Crystal, Symmetry, Functional, Result
SiC, P-6m2, PBE, volume of the conventional unit cell 18.25 Å³; number of formula units Z 1
NaSrP, P-62m, LAK, volume of the conventional unit cell 228.3 Å³; number of formula units Z 3; volume per atom 25.37 Å³
BaTe2O5, P21/c, r2SCAN, volume of the conventional unit cell 571.8 Å³; number of formula units Z 4
Nb2PtNi, P4/mmm, PET-OMat-S (machine-learned potential), volume of the conventional unit cell 61.97 Å³; number of atoms in the cell 4; volume per atom 15.49 Å³